First-principles data

With r2SCAN+rVV10, we obtain for monoclinic Np<sub>2</sub>CrRb<sub>3</sub>S<sub>6</sub> in C2/m a computed band gap E<sub>g</sub> of 0.34 eV.
Calculations on trigonal Al<sub>2</sub>P in P-3m1 with DFT-PBEsol yield a lowest q = 0 optical phonon frequency ν<sub>opt</sub> (minus sign if imaginary) of 108.2 cm-1.
Calculations on free carriers (electrons) in monoclinic BiTe<sub>2</sub> in C2/m with HSE06 with spin–orbit coupling yield a max. power factor/τ (T = 300 K) of 5.7 ×10¹⁰ W/(m K² s), a max. power factor/τ (T = 600 K) of 17 ×10¹⁰ W/(m K² s) and a max. power factor/τ (T = 900 K) of 27 ×10¹⁰ W/(m K² s).
With DFT (r2SCAN), we obtain for monoclinic GaInF<sub>4</sub> in C2/m an energy above the convex hull of 11 meV atom⁻¹, a crystal binding energy relative to isolated atoms of 4.01 eV atom⁻¹ and a calculated density of 4.97 g/cc.
Calculations on cubic Sc<sub>6</sub>CSb<sub>2</sub> in Fm-3m with DFT (r2SCAN) yield a d ln M/d ln V of 0.44 and a hydrostatic bulk modulus of 83.0 GPa.
Calculations on Zn on Mg's site in MgZnSe2 in P3m1 (in the growth that favours it most) with r2SCAN+rVV10 with HSE06 band edges yield a formation energy with the Fermi level at midgap of -0.05 eV.
With DFT (r2SCAN), we obtain for tetragonal BiTb<sub>2</sub>O<sub>2</sub> in I4/mmm a rigidity modulus of 36.9 GPa, a Young modulus of 95.5 GPa, a Poisson's ratio of 0.29, a calculated density of 9.12 g/cc, a hydrostatic bulk modulus of 75.6 GPa and a Ranganathan–Ostoja-Starzewski anisotropy index of 0.84.
With hybrid DFT (HSE06), we obtain for gamma-FeNaO<sub>2</sub> a computed band gap E<sub>g</sub> of 4.54 eV.